Computed values

At the r²SCAN level, Co3 Mn4 Rh1 (I4/mmm) shows a principal component of the electric field gradient at the manganese site of -0.04 ×10²¹ V/m², a principal component of the electric field gradient at the rhodium site of 0.68 ×10²¹ V/m² and an EFG asymmetry parameter η at the Rh site of 0.00.

According to r2SCAN+rVV10, As2 K2 Pt1 Se6 (P-3) has a principal component of the electric field gradient at the potassium site of -0.63 ×10²¹ V/m², an EFG asymmetry parameter η at the K site of 0.00, an absolute value of eQV_zz/h at the potassium nucleus of 0.915 MHz, a position of the highest-frequency peak in the potassium NQR spectrum of 0.457 MHz, a principal component of the electric field gradient at the arsenic site of -16.0 ×10²¹ V/m² and an EFG asymmetry parameter η at the As site of 0.00.

At the r2SCAN+U+rVV10 level, Br4 I3 S1 V3 (Cm) shows a principal component of the electric field gradient at the sulfur site of -2.11 ×10²¹ V/m², an EFG asymmetry parameter η at the S site of 0.41, an absolute value of eQV_zz/h at the sulfur nucleus of 3.54 MHz and a position of the highest-frequency peak in the sulfur NQR spectrum of 1.82 MHz.

According to r2SCAN+rVV10, Ag2 Br3 Rb1 (Cmcm) has a principal component of the electric field gradient at the rubidium site of 2.79 ×10²¹ V/m², an EFG asymmetry parameter η at the Rb site of 0.32, an absolute value of eQV_zz/h at the rubidium nucleus of 9.01 MHz, a position of the highest-frequency peak in the rubidium NQR spectrum of 4.58 MHz, a principal component of the electric field gradient at the silver site of -6.17 ×10²¹ V/m² and an EFG asymmetry parameter η at the Ag site of 0.63.

According to r2SCAN+rVV10, TiMoTe3F (P3m1) has a principal component of the electric field gradient at the titanium site of 0.177 ×10²¹ V/m², an EFG asymmetry parameter η at the Ti site of 0.00, an absolute value of eQV_zz/h at the titanium nucleus of 1.06 MHz, a position of the highest-frequency peak in the titanium NQR spectrum of 0.226 MHz, a principal component of the electric field gradient at the molybdenum site of -5.87 ×10²¹ V/m² and an EFG asymmetry parameter η at the Mo site of 0.00.

At the r2SCAN+U+rVV10 level, Cl6 Tl4 V1 (P4/mnc) shows a principal component of the electric field gradient at the thallium site of 5.48 ×10²¹ V/m², an EFG asymmetry parameter η at the Tl site of 0.96, a principal component of the electric field gradient at the vanadium site of -1.49 ×10²¹ V/m², an EFG asymmetry parameter η at the V site of 0.00, an absolute value of eQV_zz/h at the vanadium nucleus of 1.88 MHz and a position of the highest-frequency peak in the vanadium NQR spectrum of 0.402 MHz.

According to r²SCAN, Nd2 O2 Te1 (I4/mmm) has a principal component of the electric field gradient at the oxygen site of 0.76 ×10²¹ V/m², an EFG asymmetry parameter η at the O site of 0.00, an absolute value of eQV_zz/h at the oxygen nucleus of 0.471 MHz and a position of the highest-frequency peak in the oxygen NQR spectrum of 0.141 MHz.

At the r²SCAN level, Co1 Nb1 W1 (Fddd) shows a principal component of the electric field gradient at the niobium site of 7.00 ×10²¹ V/m², an EFG asymmetry parameter η at the Nb site of 0.62, an absolute value of eQV_zz/h at the niobium nucleus of 54.2 MHz, a position of the highest-frequency peak in the niobium NQR spectrum of 8.74 MHz, a principal component of the electric field gradient at the tungsten site of -13.7 ×10²¹ V/m² and an EFG asymmetry parameter η at the W site of 0.74.

At the r2SCAN+rVV10 level, Al3 Br12 La1 (P3_121) shows a principal component of the electric field gradient at the lanthanum site of -4.17 ×10²¹ V/m², an EFG asymmetry parameter η at the La site of 0.93, an absolute value of eQV_zz/h at the lanthanum nucleus of 20.8 MHz and a position of the highest-frequency peak in the lanthanum NQR spectrum of 4.04 MHz.

At the r²SCAN level, Al8 Sc3 Ta1 (R3m) shows a principal component of the electric field gradient at the tantalum site of -0.02 ×10²¹ V/m².

According to r²SCAN, ordered Zr0.25Ti0.75Fe (P4/mmm) has a principal component of the electric field gradient at the zirconium site of 0.14 ×10²¹ V/m², an EFG asymmetry parameter η at the Zr site of 0.00, an absolute value of eQV_zz/h at the zirconium nucleus of 0.604 MHz, a position of the highest-frequency peak in the zirconium NQR spectrum of 0.181 MHz, a principal component of the electric field gradient at the iron site of -0.41 ×10²¹ V/m² and an EFG asymmetry parameter η at the Fe site of 0.51.

At the r2SCAN+rVV10 level, Hf1 K2 Se6 U2 (C2/m) shows a principal component of the electric field gradient at the potassium site of -1.33 ×10²¹ V/m², an EFG asymmetry parameter η at the K site of 0.20, an absolute value of eQV_zz/h at the potassium nucleus of 1.94 MHz, a position of the highest-frequency peak in the potassium NQR spectrum of 0.976 MHz, a principal component of the electric field gradient at the hafnium site of -3.35 ×10²¹ V/m² and an EFG asymmetry parameter η at the Hf site of 0.73.